| compound | symmetry | functional | result |
|---|---|---|---|
| CdCl2-type CdBr2 | - | LDA | unit cell volume (hexagonal axes, Z = 3) 242.6 Å³; volume per atom 26.95 Å³ |
| Bi3Sc6TeSe2 | C2/m | HSE06 | volume of the conventional unit cell (Z = 2) 580.9 Å³ |
| ScTiZn2 | Fm-3m | r²SCAN | cell volume 271.8 Å³; number of formula units Z 4 |
| LiCoGaH5 | P4/nmm | r²SCAN | unit-cell volume 113.3 Å³; number of atoms in the cell 16 |
| ZnMgO2 | P6_3mc | rigid-ion Morse (force field) | volume of the conventional unit cell 94.97 Å³; number of formula units Z 2; volume per atom 11.87 Å³ |
| Mo4NbAl | P-3m1 | r²SCAN | cell volume (6 atoms) 95.24 Å³; volume per atom 15.87 Å³ |
| Be2HgSnTe4 | P3m1 | PBEsol | unit cell volume 229.6 Å³; number of formula units Z 1 |
| Ni2NdSbO6 | Pnma | r2SCAN+U+rVV10 | cell volume V (80 atoms) 919.2 Å³ |